r²SCAN gives Al2In2PAs3 [Fmm2, #42] a volume of the unit cell of 794.3 Å³ and a number of atoms in the cell of 32.

HSE predicts that BeMgAsH [P3m1, #156] has a unit cell volume of 51.54 Å³, a number of formula units Z of 1 and a volume per atom of 12.89 Å³.

r²SCAN gives Ni2Sc9Te8 [P-3m1] a unit cell volume of 453.7 Å³ and a number of formula units Z of 1.

vdW-DF3-opt2 predicts that Cu2ZnSnS4 (CZTS) [I-4, #82] has a unit-cell volume of 319.7 Å³ and a number of atoms in the cell of 16.

r²SCAN gives SrB4O6F2 [P-1, #2] a volume of the conventional unit cell of 318.0 Å³ and a number of formula units Z of 2.

vdW-DF-C09 predicts that SnAl2ZnLa [I4mm, #107] has a conventional cell volume of 217.6 Å³ and a number of formula units Z of 2.

rev-vdW-DF2 predicts that ZnB4Sn [Pmmm, #47] has a unit cell volume of 66.58 Å³ and a number of formula units Z of 1.

r²SCAN+rVV10 predicts that HfMg2As [Pm, #6] has a cell volume V (Z = 20) of 1700 Å³ and a volume per atom of 21.25 Å³.

r²SCAN predicts that AgAuEr [I4mm, #107] has a volume of the conventional unit cell (Z = 2) of 124.0 Å³ and a volume per atom of 20.66 Å³.

r²SCAN gives IrLa2Si [Amm2, #38] a unit-cell volume of 202.3 Å³ and a number of formula units Z of 2.

r²SCAN predicts that EuTa2O6 [P-31m] has a cell volume V (9 atoms) of 127.3 Å³ and a volume per atom of 14.14 Å³.

r²SCAN gives Ir6FeW [P4/mmm, #123] a conventional cell volume (8 atoms) of 113.3 Å³.

GGA-PBEsol gives Ga2InAuLa [Imm2, #44] a cell volume V (Z = 2) of 216.0 Å³ and a volume per atom of 21.60 Å³.

GGA-PBE predicts that B33 NiZr [Cmcm, #63] has a unit cell volume of 134.4 Å³ and a number of atoms in the cell of 8.

r²SCAN+rVV10 gives LiK5O2S [P4/mmm, #123] a cell volume V of 232.6 Å³, a number of formula units Z of 1 and a volume per atom of 25.84 Å³.

r²SCAN gives Au2Pd5O8 [C222, #21] a volume of the unit cell (Z = 6) of 1192 Å³.

r²SCAN predicts that NiCo6Ge [Fm-3m, #225] has a cell volume (Z = 4) of 355.2 Å³.

SevenNet-l3i5 (machine-learned potential) predicts that NpLi3Se4 [Fmmm, #69] has a conventional cell volume (64 atoms) of 1354 Å³ and a volume per atom of 21.15 Å³.

GGA-PBEsol gives Y3Ga2InN6 [Amm2, #38] a cell volume of 353.3 Å³, a number of atoms in the cell of 24 and a volume per atom of 14.72 Å³.

r²SCAN gives Ti3PbO7 [P2_1/m, #11] a unit cell volume (Z = 2) of 268.8 Å³.

rVV10 predicts that CdPSe3 [R-3, #148] has a volume of the conventional unit cell (hexagonal axes) of 763.4 Å³, a number of formula units Z of 6 and a volume per atom of 25.45 Å³.

DFT-LDA predicts that SnCdO2 [P4/nmm, #129] has a cell volume V of 124.0 Å³, a number of atoms in the cell of 8 and a volume per atom of 15.50 Å³.

BEEF-vdW gives Ga2Mg2Te2Se3 [C2/m, #12] a unit cell volume (18 atoms) of 498.4 Å³.

r²SCAN gives Y6C3I2 [C2/m] a cell volume V (22 atoms) of 524.3 Å³ and a volume per atom of 23.83 Å³.

r²SCAN+U gives NaPuWO8Se [I-4, #82] a volume of the conventional unit cell (Z = 2) of 317.8 Å³.

GGA-PBEsol gives zinc-blende BP [F-43m] a volume of the conventional unit cell (Z = 4) of 92.39 Å³ and a volume per atom of 11.55 Å³.

PET-OMat-S (machine-learned potential) predicts that Mg2LaPd2 [I4/mmm] has a unit cell volume (10 atoms) of 218.2 Å³ and a volume per atom of 21.82 Å³.

r²SCAN gives AuCu2Pd3Ni2 [P-4m2, #115] a unit cell volume of 107.2 Å³ and a number of atoms in the cell of 8.

GGA-PBE gives Ga6PdMg [P4/mmm, #123] a volume of the unit cell of 151.6 Å³ and a number of atoms in the cell of 8.

rev-vdW-DF2 predicts that Rb3Ti3O20P5 [Pca2_1, #29] has a volume of the unit cell (Z = 4) of 1729 Å³ and a volume per atom of 13.94 Å³.

SevenNet-l3i5 (machine-learned potential) gives YScO3 (yttrium scandate) [R-3c, #167] a volume of the unit cell (hexagonal axes, 30 atoms) of 384.2 Å³.

r²SCAN predicts that Pt4Ca2Ge3Si [P-4m2, #115] has a volume of the unit cell of 184.3 Å³ and a number of formula units Z of 1.